Simulation summary

At the DFT (r2SCAN) level, cubic iron monoaluminide (FeAl) (Pm-3m, no. 221) shows a bulk modulus B0 of 110 GPa. In experiments on it, the bulk modulus is 152 GPa (B2).

According to hybrid DFT (HSE06), the (001) surface of BaZn2O3 (Immm) (ending in Zn over O, from the bulk band edges) has a surface ionization energy of 5.40 eV.

At the r²SCAN+rVV10 shifted to the HSE06 gap level, triclinic C10H14MnN8O2 (P-1, no. 2) shows a direct absorption onset at α = 1 μm⁻¹ of 5.31 eV, a calculated absorption edge offset above Eg of 0.08 eV, an α_direct at λ = 589 nm of 0.00 per μm and an ideal solar conversion efficiency of a 0.5 micron thick PV cell without phonon-assisted absorption of 0.0 %.

According to DFT (r2SCAN), trigonal ZnBaOSe (P3m1, no. 156) has a one-dimensional rms displacement of Ba atoms at 0 K of 0.042 Å, a one-dimensional rms displacement of Zn atoms at 0 K of 0.049 Å, a one-dimensional rms displacement of O atoms at 0 K of 0.062 Å and a one-dimensional rms displacement of Se atoms at 0 K of 0.045 Å.

According to r²SCAN+rVV10 with HSE06 band edges, interstitial H in Sb8Se3S9 (P-1) has a transition level (+1/−1) above Ev of 1.10 eV and a transition level (+1/−1) below Ec of 0.58 eV.

At the r²SCAN+rVV10 shifted to the HSE06 gap level, monoclinic MgSbS2Cl (C2/m, no. 12) shows a RI at 589 nm (35° from the c axis) of 2.45, a refractive index for 589 nm light polarised at an angle of 35° to the a-axis of 2.86 and an index of refraction along b at a wavelength of 589 nm of 2.90.

According to PET-OMat-S (machine-learned potential), orthorhombic CuPdTi4 (Cmmm, no. 65) has a ΔHf of -0.27 eV/atom.

According to MACE-MPA-0 (machine-learned potential), tetragonal YLiO2 has a C44 of 57.15 GPa and a Poisson's ratio from the Hill-averaged bulk and shear moduli of 0.370.

According to DFT (r2SCAN), rhombohedral Ni3Mg2Sb (R-3m, no. 166) has an average Mg Bader charge of 1.59 e, an average Ni Bader charge of -0.83 e and an average Sb Bader charge of -0.68 e.

According to DFT (r2SCAN), Y3Mg3PdAu2 (P-62m) has a bulk modulus B0 of 76 GPa.

According to DFT (r2SCAN), trigonal SrMg2P2O8 (P-3, no. 147) has a slope of Eg versus pressure of 49.3 meV/GPa, a calculated volume deformation potential of the band gap aV of -4.02 eV, a calculated aV (lowest direct gap) of -4.02 eV and a bulk modulus under hydrostatic loading of 81.5 GPa.

According to MACE-MPA-0 (machine-learned potential), rhombohedral Cu3Ni3Ti2 (R32, no. 155) has a ΔHf of -0.25 eV/atom.